Simulation summary

CrIr3 in Pm-3m by BEEF-vdW → net magnetic moment μ 0.32 μB/atom
Rh2Cu3Zn3 in Pmmm by r2SCAN → real dielectric function ε1(633 nm) -1.9, absorptive part ε2 of the complex permittivity for 633 nm light 21